| crystal | symmetry | theory | remark | electronic DOS in a window of about ±0.4 eV centered on the Fermi energy [states/eV per atom] |
|---|---|---|---|---|
| CHf5N4 | I4/mmm | r2SCAN+SOC | doubtful | 0.249 |